monoclinic AuGeP$_{3}$Si [Cm] was studied in DFT (r2SCAN), where its calculated band gap E$_{g}$ equals 0.0 eV.